First-principles data

According to r²SCAN, Mg6AuBi2 (P-62m) has a ħω_p (intraband, unscreened) of 3.20 eV, a minimum principal-axis bare plasma energy ħω_p,min of 2.10 eV, a lowest plasmon energy of 12.35 eV, a solar absorptance α<sub>s</sub> (opaque) of 44 %, a luminous transmittance T<sub>lum</sub> for a 10 nm thin film of 14 % and a hyperbolic bandwidth of 0.19 eV. At the r2SCAN+rVV10 level, Pb1 Sn1 Te2 (R-3m, no. 166) shows a calculated density of 7.28 g/cm³, a decomposition energy (negative if stable) of 5 meV/atom and a cohesion energy of 3.25 eV per atom. At the r²SCAN level, Mg2 Mn1 N4 Nb1 (P2/m, no. 10) shows an electron occupation of the 3d subshell per manganese atom of 5.1, a Mn 3d-band center vs. E<sub>F</sub> (occupied states) of -3.96 eV, an electron occupation of the 4d subshell per niobium atom of 3.0, a Nb 4d-band center vs. E<sub>F</sub> (occupied states) of -5.16 eV, an electron occupation of the 2p subshell per nitrogen atom of 4.5 and a N 2p-band center vs. E<sub>F</sub> (occupied states) of -4.25 eV. At the r²SCAN level, Ni1 P4 Si3 (Pmn2<sub>1</sub>, no. 31) shows an elastic shear modulus of 71 GPa and an elastic modulus (E) of 177 GPa. At the GGA-PBEsol level, Ge4 N8 Pb1 Si1 (I-4, no. 82) (-0.8% strain applied along the [001] axis) shows an E<sub>strained</sub> − E<sub>unstrained</sub> of 0.345 meV/atom and a uniaxial stress (tension positive) of -0.983 GPa. According to r²SCAN, Ba1 Ca1 Pb1 (Pnma, no. 62) (at 600 kelvin) has a size of cubic forces relative to harmonic forces in per cent for classical thermal motion of 28, a percentage of the inverse lifetime of heat-carrying phonons due to four-phonon collisions of 31 and an off-diagonal contribution to lattice thermal conductivity in percent of 11. According to r²SCAN, La2 O6 Ru1 Zn1 (P2<sub>1</sub>/m, no. 11) has an average Bader volume per La atom of 17.6 Å^3, an average Bader volume per Zn atom of 8.3 Å^3, an average Bader volume per Ru atom of 10.8 Å^3 and an average Bader volume per O atom of 11.9 Å^3. At the r2SCAN+rVV10 level, TaIrSe4 (Pmn21) shows a compression modulus of 45 GPa. At the HSE level, the (10-10) facet of Ba1 F6 Zn2 (P-31m, no. 162) (terminated by half a layer of BaF<sub>2</sub>, with Zn beneath, from the bulk band edges) shows a surface ionization energy of 8.99 eV. According to GGA-PBEsol, a neutral Si vacancy (site 2 of 3) in Sr2Pt3AuSi4 (P-4m2) (40-atom cell, from the pure elements) has a defect formation energy of 1.75 eV. At the r²SCAN level, Be2 O7 Rb2 Si2 (Pnn2, no. 34) shows a maximum longitudinal piezoelectric coefficient e<sub>33</sub>* of 0.05 C/m², a maximum longitudinal piezoelectric coefficient d<sub>33</sub>* of 0.2 pC/N, a hydrostatic charge coefficient d<sub>h</sub> (absolute value) of 1.0 pC/N, an effective g<sub>33</sub> along the optimum direction of 4.3 mV m/N, a highest thickness coupling coefficient k_t² of 0.0 % and a square of the largest thickness-shear coupling factor k of 0.0 %. At the r²SCAN level, the 193Ir Mössbauer spectrum of La2IrZn5 (Cmcm) shows an Ir Mössbauer shift δ (w.r.t. Ir metal) of 1.32 mm/s. According to r2SCAN+rVV10 shifted to the HSE06 gap, TlCeCuSe3 (Cmcm) has a calculated onset energy in excess of the band gap E<sub>g</sub> of 0.21 eV, a photon energy hν at the 10 per micron onset of direct absorption of 1.89 eV, a direct optical absorption coefficient α at λ = 589 nm of 22 per μm and a photovoltaic efficiency limit of a 0.5 μm film from direct optical transitions of 26.5 %. According to r²SCAN, Bi1 Ru1 Sb1 (P2<sub>1</sub>/c, no. 14) has a smallest interatomic separation of 2.638 Å. According to r²SCAN, PdF2 (Pbca) has an elastic constant C<sub>11</sub> of 53.8 GPa, an elastic constant C<sub>12</sub> of 34.4 GPa, an elastic constant C<sub>13</sub> of 26.6 GPa, an elastic constant C<sub>22</sub> of 102 GPa, an elastic constant C<sub>23</sub> of 21.0 GPa and an elastic constant C<sub>33</sub> of 29.4 GPa. According to r²SCAN, Al5 Fe1 Hf1 (P4/mmm, no. 123) has an elastic shear modulus of 82 GPa and an elastic modulus (E) of 197 GPa.